Simulation summary

crystal  space group  method  n(0)  ion-clamped dielectric constant  index of refraction n for 589 nm light  birefringence Δn at long wavelengths  Δn at 589 nm  νd
Fe1 O8 P2 Tl1  #12  r²SCAN+U shifted to the HSE06 gap  1.88  3.54  1.94  0.133  0.157  20